ZrSiO4 in I41/amd, No. 141, interstitial Mg diffusion, zircon-type, charge state +2 / r2SCAN meta-GGA / migration energy along [0 0 1]: 0.33 eV / upper limit of the migration energy for three-dimensional diffusion: 2.13 eV
SrTiO3 in I4/mcm, Sb migration by the interstitial mechanism, tetragonal, charge +3 / r2SCAN meta-GGA (remark: At the highest saddle the closed shell isn't the lowest electronic state) / three-dimensional migration energy: 2.19 eV
ZnO, migration of the F_O–V_O pair, charge state +1 / HSE06 hybrid DFT (remark: this method missed its lab check) / activation energy for migration in the (0 0 1) plane: 2.50 eV
InGaAs2 in P-4m2, No. 115, interstitial Ar diffusion, ordered zinc-blende, charge state 0 / r2SCAN meta-GGA (remark: In r2SCAN, at the highest saddle, a mostly filled level lies 0.19 eV above the host's conduction edge, so with that method's gap the defect may not hold this charge there) / (0 0 1) in-plane migration barrier: 0.83 eV / upper limit of the migration energy for three-dimensional diffusion: 0.99 eV